DD-r2SCANH with spin-orbit coupling predicts that scheelite-type NaLaW2O8 [I-4] has a DD-r²SCANH Eg(min. direct) − Eg(fundamental) of 0.09 eV.

r2SCAN gives L12 ScGa3 a r2SCAN resistivity of a square wire of width 8 nm at room temperature of 25.2 micro-ohm cm.

LDA predicts that a sheet of 1T-SnSe2 [P-3m1] (4 layers) has an energy of cleavage of 0.21 J m-2.

PBE predicts that ZnIn2Br4 [P21] has a volume per atom of 38.2 Å³/atom.

r2SCAN gives Cs2Ti3Te6 [P-31m] a volume per atom of 35.0 Å³/atom.

r2SCAN predicts that ScTiCo2 [Fm-3m] has a compression modulus of 129 GPa.

r2SCAN+rVV10 predicts that GeH3Cl [Cmc21] has a ρ_calc of 2.36 g/cc, a signed distance to the hull of all other phases (positive above) of 44 meV atom⁻¹ and an atomization energy per atom of 2.72 eV per atom.

r2SCAN gives HfVCo2 [Fm-3m] a volume per atom of 14.0 Å³/atom.

r2SCAN gives TaIr [Pm-3m] a ρ_calc of 19.05 g/cc, a signed distance to the hull of all other phases (positive above) of 353 meV atom⁻¹, an atomization energy per atom of 7.84 eV per atom and an electronic DOS g(EF) of 1.17 per eV per atom.

r2SCAN predicts that LuOF [P21/c] has a ρ_calc of 8.74 g/cc, a signed distance to the hull of all other phases (positive above) of -21 meV atom⁻¹ and an atomization energy per atom of 6.83 eV per atom.

HSE06@PBE predicts that a two-dimensional structure of In3Se2S (biaxial in-plane strain ε = +1%) (remark: doubtful) has an electron affinity (EA) of 4.39 eV.

vdW-DF-cx gives 3R-CuLaO2 an electron effective mass of 0.74 m_e.

the Bethe-Salpeter equation (on r2SCAN's bands) gives cubic perovskite CsMgF3 a BSE-calculated electron–hole binding energy of the lowest-lying spin-singlet exciton of 1.158 eV, an energy of the first bright exciton relative to the lowest singlet exciton of 0.000 meV, an energy difference ΔE between the first non-dark singlet state and the lowest singlet state of 0.000 meV, a total oscillator strength density of the lowest-lying bright exciton of 15.44 per nm³, an oscillator strength of the first bright exciton along its strongest polarization direction of 15.4 per nm³ and an energy of the lowest singlet exciton relative to the lowest triplet of 251.1 meV.

r2SCAN predicts that the (112) surface of NaAlH4 [I41/a] has a surface energy γ of 0.24 J m-2.

r2SCAN+rVV10 predicts that KMn2AuAs2 [I4mm] has a highest hole effective mass in any crystal direction of 1.13 m_e, a splitting between the top two valence bands at the VBM of 0.09 eV, a closest approach in energy of the next band to the lowest conduction band in the vicinity of the CBM of 0.42 eV and a minimum VB1–VB2 splitting over states near the VBM of 0.01 eV.

PET-OMAD-S (machine-learned potential) predicts that GaAlSb2 [P-4m2] (+2.4% biaxial strain in the (001) plane) has a volume per atom of 29.5 Å³/atom.

r2SCAN gives Tb2YNi2 [C2/m] a ρ_calc of 7.74 g/cc, a signed distance to the hull of all other phases (positive above) of 3 meV atom⁻¹ and an electronic DOS g(EF) of 0.77 per eV per atom.

rev-vdW-DF2 predicts that CaSbS2I [C2/m] has a ΔHf of -1.11 eV per atom.

PBEsol with the coupling to phonons gives K2Be3As3 [P-62m] an electronic specific heat coefficient γ of 16.11 mJ/(mol K²).

r2SCAN gives RbHgS [I4/mmm] a calculated Eg of 2.04 eV.

PBEsol predicts that BeCdSSe [P3m1] (-3.6% (0001) biaxial strain) has a strain energy per atom of 19.65 meV atom⁻¹ and an average in-plane normal stress (+ tensile, − compressive) of -4.345 GPa.

r2SCAN+rVV10 predicts that K2CaAs2 [Immm] has a ρ_calc of 2.94 g/cc, a signed distance to the hull of all other phases (positive above) of 162 meV atom⁻¹ and an atomization energy per atom of 2.73 eV per atom.

r2SCAN predicts that Li3Zn [Fm-3m] has a ρ_calc of 2.19 g/cc, a signed distance to the hull of all other phases (positive above) of 27 meV atom⁻¹, an atomization energy per atom of 1.63 eV per atom and an electronic DOS g(EF) of 0.43 per eV per atom.

r2SCAN predicts that GdRh2Si [R-3m] (remark: the magnetic order is undecided) has a maximum magnetic moment on an individual atom of 7.11 μB, a μ_0M_s of 1.25 T, an absolute value of the spin polarization at EF of 3 % and an energy change from FM to the most stable non-FM ordering of 2 meV per magnetic atom.